crystal	space group	case	theory	result
Sr2Ag(PO4)2	#12	evaluated at temperature T = 300 K	r2SCAN	median phonon mean free path for heat conduction 12 nm; κ-weighted median phonon speed 2.5 km/s; median heat-carrier lifetime 4.8 ps
CuMn2O5	Cc	-	r²SCAN+U	stiffness matrix element C11 252 GPa; stiffness matrix element C12 133 GPa; stiffness matrix element C13 154 GPa; stiffness matrix element C22 343 GPa; stiffness matrix element C23 116 GPa; stiffness matrix element C33 317 GPa